Calculated properties

## CrGaTe3 (#62)
r2SCAN+rVV10 shifted to the HSE06 gap results
computed onset above band gap: 0.34 eV
onset of direct absorption at 10 per μm: 1.68 eV
direct absorption at 589 nm: 25 per μm
efficiency of an ideal solar cell 0.5 μm thick by direct absorption: 19.3 %

## CaIrF6 (C2/m)
r2SCAN+rVV10 shifted to the HSE06 gap results
computed onset above band gap: 0.25 eV
onset of direct absorption at 10 per μm: 5.30 eV
direct absorption at 589 nm: 0.00 per μm
efficiency of an ideal solar cell 0.5 μm thick by direct absorption: 7.1 %

## C24H24N2O2 (P-1)
r2SCAN+rVV10 shifted to the HSE06 gap results
computed onset above band gap: 0.35 eV
onset of direct absorption at 10 per μm: 2.90 eV
efficiency of an ideal solar cell 0.5 μm thick by direct absorption: 11.4 %

## AgLaCaSe2S (#63)
r2SCAN+rVV10 shifted to the HSE06 gap results
computed onset above band gap: 0.52 eV
onset of direct absorption at 10 per μm: 3.24 eV
direct absorption at 589 nm: 0.00 per μm
efficiency of an ideal solar cell 0.5 μm thick by direct absorption: 7.8 %

## Cm4O3Br4 (#25)
r2SCAN+rVV10 shifted to the HSE06 gap results
computed onset above band gap: 0.57 eV
onset of direct absorption at 10 per μm: 2.13 eV
direct absorption at 589 nm: 8.3 per μm
efficiency of an ideal solar cell 0.5 μm thick by direct absorption: 16.7 %

## ordered LiBa0.5Ca0.5As (#164)
r2SCAN shifted to the HSE06 gap results
computed onset above band gap: 0.41 eV
onset of direct absorption at 10 per μm: 2.27 eV
direct absorption at 589 nm: 3.9 per μm
efficiency of an ideal solar cell 0.5 μm thick by direct absorption: 20.1 %

## CsV(PO4)2 (C2/m)
r2SCAN shifted to the HSE06 gap results
computed onset above band gap: 0.24 eV
onset of direct absorption at 10 per μm: 2.70 eV
direct absorption at 589 nm: 0.00 per μm
efficiency of an ideal solar cell 0.5 μm thick by direct absorption: 12.0 %

## PbS2H2 (#6)
r2SCAN shifted to the HSE06 gap results
computed onset above band gap: 0.18 eV
onset of direct absorption at 10 per μm: 2.87 eV
direct absorption at 589 nm: 0.00 per μm
efficiency of an ideal solar cell 0.5 μm thick by direct absorption: 17.1 %

## Tl2SeBr6 (I4/m)
r2SCAN+rVV10 shifted to the HSE06 gap results
computed onset above band gap: 0.31 eV
onset of direct absorption at 10 per μm: 2.74 eV
direct absorption at 589 nm: 0.00 per μm
efficiency of an ideal solar cell 0.5 μm thick by direct absorption: 8.8 %

## SrSn4Te6 (P1)
r2SCAN+rVV10 shifted to the HSE06 gap results
computed onset above band gap: 0.37 eV
onset of direct absorption at 10 per μm: 0.84 eV
direct absorption at 589 nm: 36 per μm
efficiency of an ideal solar cell 0.5 μm thick by direct absorption: 8.5 %

## PtPdMnO6 (#163)
r2SCAN shifted to the HSE06 gap results
computed onset above band gap: 0.26 eV
onset of direct absorption at 10 per μm: 1.49 eV
direct absorption at 589 nm: 31 per μm
efficiency of an ideal solar cell 0.5 μm thick by direct absorption: 25.6 %

## NiTiVS4 (Cm)
r2SCAN shifted to the HSE06 gap results
computed onset above band gap: 0.33 eV
onset of direct absorption at 10 per μm: 1.15 eV
direct absorption at 589 nm: 35 per μm
efficiency of an ideal solar cell 0.5 μm thick by direct absorption: 18.6 %

## C11H11BF2O3S (#2)
r2SCAN+rVV10 shifted to the HSE06 gap results
computed onset above band gap: 0.10 eV
onset of direct absorption at 10 per μm: 3.11 eV
direct absorption at 589 nm: 0.00 per μm
efficiency of an ideal solar cell 0.5 μm thick by direct absorption: 3.2 %

## HfCsCl14 (#1)
r2SCAN+rVV10 shifted to the HSE06 gap results
computed onset above band gap: 0.04 eV
onset of direct absorption at 10 per μm: 2.02 eV
efficiency of an ideal solar cell 0.5 μm thick by direct absorption: 28.3 %

## NaCr2PaO8 (I-4m2)
r2SCAN shifted to the HSE06 gap results
computed onset above band gap: 0.11 eV
onset of direct absorption at 10 per μm: 2.61 eV
direct absorption at 589 nm: 0.00 per μm
efficiency of an ideal solar cell 0.5 μm thick by direct absorption: 10.0 %

## ZrCl2 (#2)
r2SCAN+rVV10 shifted to the HSE06 gap results
computed onset above band gap: 0.05 eV
onset of direct absorption at 10 per μm: 1.10 eV
direct absorption at 589 nm: 3.4 per μm
efficiency of an ideal solar cell 0.5 μm thick by direct absorption: 29.5 %

## SrAg2PuF8 (Pmmm)
r2SCAN shifted to the HSE06 gap results
computed onset above band gap: 0.03 eV
onset of direct absorption at 10 per μm: 3.72 eV
direct absorption at 589 nm: 0.00 per μm
efficiency of an ideal solar cell 0.5 μm thick by direct absorption: 12.8 %

## Zn2GeTe4 (#121)
r2SCAN+rVV10 shifted to the HSE06 gap results
computed onset above band gap: 0.55 eV
onset of direct absorption at 10 per μm: 1.90 eV
direct absorption at 589 nm: 19 per μm
efficiency of an ideal solar cell 0.5 μm thick by direct absorption: 17.7 %

## RuAgCl6 (#148)
r2SCAN shifted to the HSE06 gap results
computed onset above band gap: 0.04 eV
onset of direct absorption at 10 per μm: 1.20 eV
direct absorption at 589 nm: 25 per μm
efficiency of an ideal solar cell 0.5 μm thick by direct absorption: 30.5 %

## In2Sr3As4 (#58)
r2SCAN+rVV10 shifted to the HSE06 gap results
computed onset above band gap: 0.10 eV
onset of direct absorption at 10 per μm: 2.22 eV
direct absorption at 589 nm: 7.3 per μm
efficiency of an ideal solar cell 0.5 μm thick by direct absorption: 23.8 %

## Na3O3N (#108)
r2SCAN shifted to the HSE06 gap results
computed onset above band gap: 0.01 eV
onset of direct absorption at 10 per μm: 2.44 eV
direct absorption at 589 nm: 0.00 per μm
efficiency of an ideal solar cell 0.5 μm thick by direct absorption: 12.5 %

## Sn3O4 (P21/c)
r2SCAN+rVV10 shifted to the HSE06 gap results
computed onset above band gap: 0.33 eV
onset of direct absorption at 10 per μm: 3.33 eV
direct absorption at 589 nm: 0.00 per μm
efficiency of an ideal solar cell 0.5 μm thick by direct absorption: 6.0 %

## Sr5As3H (#193)
r2SCAN+rVV10 shifted to the HSE06 gap results
computed onset above band gap: 0.53 eV
onset of direct absorption at 10 per μm: 2.51 eV
direct absorption at 589 nm: 2.3 per μm
efficiency of an ideal solar cell 0.5 μm thick by direct absorption: 20.0 %

## Nd2CaS2F4 (#139)
r2SCAN shifted to the HSE06 gap results
remark: 4f levels left out
computed onset above band gap: 0.59 eV
onset of direct absorption at 10 per μm: 4.74 eV
direct absorption at 589 nm: 0.00 per μm
efficiency of an ideal solar cell 0.5 μm thick by direct absorption: 3.1 %